{"formula": "VW4B3", "sg": "I4/mcm", "case": "partner: Cu(001)", "xc": "DFT (r2SCAN)", "work of adhesion to Cu(001) by r2SCAN [J/m²]": 4.15}